Simulation summary

Calculations on monoclinic HgAu2SiTeSe3 (space group Cm) with DFT-HSE06 yield a theoretical minimum direct energy gap of 0.63 eV.
Calculations on triclinic Y2V2O7 (yttrium vanadium oxide) (space group P-1) with DFT-HSE06 yield a theoretical minimum direct energy gap of 1.69 eV.